1. Ac2AgLiO4 (P4/mmm): r²SCANh conventional cell volume (Z = 1) 128.6 Å³
2. ClIRb2 (Amm2): HSEsol conventional cell volume 998.6 Å³, number of formula units Z 6, volume per atom 41.61 Å³
3. AlBBe (F-43m): DFT-r2SCAN conventional cell volume 121.3 Å³, number of formula units Z 4
4. Zr8C3ON4 (R-3m): DFT-r2SCAN conventional cell volume (hexagonal axes) 597.6 Å³, number of formula units Z 3, volume per atom 12.45 Å³
5. CaCoC (P4/nmm): DFT-PBEsol conventional cell volume (6 atoms) 90.18 Å³
6. Ge2HfRu3SiZr2 (Amm2): DFT-HSE06 conventional cell volume 287.4 Å³, number of formula units Z 2, volume per atom 15.97 Å³
7. AlPO4 (I-4): MACE-MPA-0 (machine-learned potential) conventional cell volume (Z = 2) 196.6 Å³
8. F3RbSn (Pnma): DFT-r2SCAN conventional cell volume 402.4 Å³, number of formula units Z 4